{"formula": "zinc-blende MgSe", "xc": "GGA-PBEsol", "unit cell volume (8 atoms) [Å³]": 209.2}